Calculated properties

niobium tin carbide MAX phase (Nb2SnC) | r2SCAN | specific heat at 300 K 0.275 J/(g K) | electrons part of heat capacity 1.2 J/(mol K)